Crystal & Symmetry & Case & Theory & Remark & Result & measured \\
\hline
chalcopyrite CuGaSe2 & - & Se vacancy & r2SCAN with HSE06 band edges & - & zero phonon line (hole capture at charge -1) 1.09 eV; relaxation energy (hole capture at charge -1) 0.38 eV; emission peak if radiative (hole capture at charge -1) 0.71 eV; emission width at 300 K (hole capture at charge -1) 0.33 eV & - \\
orthorhombic La3ScO6 & Cmc21 & - & DFT-r2SCAN & - & hole mass (along c) 2.1 m_e; hole mass (along b) 4.9 m_e; hole mass (along a) 22 m_e & - \\
monoclinic C2H8Cl2N4NiS2 & Cc & - & r2SCAN+rVV10 & - & bulk modulus 17 GPa & - \\
tetragonal Y3Fe2 & P4/mbm & - & DFT-r2SCAN & - & resistivity times mean free path along worst axis 28.3 ×10⁻¹⁶ Ω m²; spin polarisation of current 4 % & - \\
ScMn4Pd15 & P4/mmm & - & DFT-r2SCAN & - & energy of formation -0.46 eV per atom & - \\
tetragonal Ga2SnTe & I-42d & free carriers (electrons) & HSE06+SOC & - & highest power factor over relaxation time (with a coefficient of at least 100 microvolt per K, 300 K) 11 ×10¹⁰ W/(m K² s) & - \\
orthorhombic Pa2Sn2Se7 & Imm2 & - & r2SCAN+rVV10 & - & volume 25.1 Å³ per atom & - \\
hexagonal BaSr2In6 & P6/mmm & - & DFT-r2SCAN & - & electrons per atom (filled shells, Ba 5p) 6.0; band centre from the Fermi level (filled shells, Ba 5p) -13.84 eV; electrons per atom (filled shells, In 5s) 1.2; band centre from the Fermi level (filled shells, In 5s) -5.77 eV; electrons per atom (filled shells, In 5p) 2.6; band centre from the Fermi level (filled shells, In 5p) -1.95 eV & - \\
triclinic C24H44Cu2O10 & P-1 & - & r2SCAN+rVV10 & - & energy above hull 121 meV/atom; cohesive energy 4.43 eV/atom; density 1.42 g/cm³ & - \\
monoclinic Mg2In6Ga & C2/m & - & DFT-r2SCAN & - & mean Bader basin volume (Mg) 8.7 Å³; mean Bader basin volume (In) 28.9 Å³; mean Bader basin volume (Ga) 28.3 Å³ & - \\
Rh3NiGa2 & P4/mmm & - & DFT-PBEsol & - & lattice constant a 2.985 Å; lattice constant c 8.753 Å & - \\
orthorhombic Ag2PdO2 & Immm & pair of Ag_Pd and Pd_Ag antisite defects, charge: 0 & DFT-r2SCAN & - & energy to exchange two nearby atoms 1.31 eV & - \\
rhombohedral Th2Al2Se & R-3m & - & r2SCAN+rVV10 & - & interband ε2 (3 eV) 9.9; interband ε2 (5 eV) 11 & - \\
orthorhombic La4NiSi3 (011) & Pmm2 & half a plane of La termination above 2 La and NiSi & DFT-r2SCAN & - & work function 2.70 eV & - \\
Bi2Ge2Se5 & P-3m1 & - & r2SCAN+rVV10 & - & gap slope with pressure -128 meV/GPa; computed gap slope with log volume 4.88 eV; computed least direct gap slope with log volume 4.88 eV; hydrostatic bulk modulus 38.2 GPa & - \\
ScTi4S8 & R-3m & - & DFT-r2SCAN & the magnetic order is undecided & largest atomic moment 0.05 μB; magnetisation 0.01 T; size of the spin polarisation at Fermi level 2 %; lead of parallel spins over the best other order 0.0 meV per magnetic atom & - \\
tetragonal TiTa4Fe5 & P4/mmm & - & DFT-r2SCAN & - & shear modulus 86.8 GPa; Young's modulus 226 GPa; Poisson ratio 0.30; density 12.3 g/cm³; hydrostatic bulk modulus 191 GPa; universal anisotropy index 0.06 & - \\
rhombohedral AgAu12Al6 & R-3 & - & DFT-r2SCAN & - & resistivity times mean free path along worst axis 18.2 ×10⁻¹⁶ Ω m² & - \\
In3Al3P2Sb4 & P3m1 & at 6 GPa & HISS & - & volume 26.3 Å³ per atom & - \\
RhAl2Cu2 & P4/m & 1 + 1 superlattice & DFT-PBEsol & - & density of states within about 0.4 eV of the Fermi level 0.380 states/eV per atom & - \\
tetragonal Cs2TeO4 & I-42m & - & r2SCAN+D3(BJ)-ATM & doubtful & hole mass (harmonic mean over directions) 7.566 m_e & - \\
GaS/TiNBr heterobilayer & - & - & r2SCAN+rVV10 with HSE06 band edges & - & electron barrier from the lower sheet into the upper 1.835 eV & - \\
cubic Hg3Se2Cl2 & I213 & - & DFT-HSE06 & - & density 6.920 g/cm³; mean distance to the nearest neighbour 2.645 Å; lattice constant a 9.273 Å; mean distance from the Se site to its 3 nearest neighbours 2.526 Å & density = 7.65 g/cm³ (cubic, X-ray density), a = 9.06 Å (cubic) \\
hexagonal Cu6WSiS8 & P63mc & at 600 K & DFT-r2SCAN & - & lattice thermal conductivity 2.5 W/(m K); isotopically pure lattice thermal conductivity 2.5 W/(m K); lattice thermal conductivity in 100 nm grains 1.5 W/(m K); lattice thermal diffusivity 1.1 mm²/s; isochoric heat capacity 2.17 MJ/(m³ K); heat capacity weighted anharmonic linewidth percent of frequency 5.4 & - \\
monoclinic ZrNiSi3 & P2/m & - & AM05 & doubtful: it includes the strain energy of another functional's geometry & energy of formation -0.73 eV per atom & - \\
C3H10N2O2 & Pna21 & - & r2SCAN+rVV10 shifted to the HSE06 gap & - & onset of direct absorption at 1 per μm 6.67 eV; computed onset above band gap 0.36 eV; onset of direct absorption at 10 per μm 7.25 eV; direct absorption at 589 nm 0.00 per μm; efficiency of an ideal solar cell 0.5 μm thick by direct absorption 0.0 % & - \\
rhombohedral CdAl4Sb4S & R3m & Al on the Cd site & r2SCAN+rVV10 with HSE06 band edges & - & transition level above valence band (+1/0) 1.32 eV; transition level below conduction band (+1/0) 0.02 eV & - \\
tetragonal Ti2NbTe & P4/mmm & - & DFT-r2SCAN & - & bulk modulus 134 GPa & - \\
tetragonal Nb5Te4(110)/hexagonal AlN(11-20) interface & - & - & r2SCAN+rVV10 with HSE06 band edges & this method failed a lab check: a barrier's change between two metals on one substrate & electron barrier 2.72 eV; hole barrier 2.92 eV & - \\
Na2PbI4 & Cmmm & Tl on Pb's site, in the growth that favours it most & r2SCAN+rVV10 with HSE06 band edges & - & formation energy with Fermi level at valence band top (charge +1) 0.87 eV; formation energy with Fermi level at valence band top (charge 0) 1.19 eV; formation energy with Fermi level at valence band top (charge -1) 2.46 eV & - \\
orthorhombic Li2CdSiS4 & Pmn21 & Li on the Cd site & r2SCAN with HSE06 band edges & - & emission width at 300 K (electron capture at charge 0) 0.50 eV & - \\
monoclinic SbAsSe3 (012) & P21/m & Se termination above Se and Sb, from the bulk band edges & r2SCAN+rVV10 & - & surface ionization energy 5.21 eV & - \\